Calculated properties

Calculations on tetragonal HgAg2GeSe4 (space group I-42m) with PET-OMAD-S (machine-learned potential) yield a unit-cell volume (Z = 2) of 340.3 Å³.
With r²SCAN, we obtain for Ti7TaC8 (space group Fm-3m) a cell volume of 656.6 Å³ and a number of formula units Z of 4.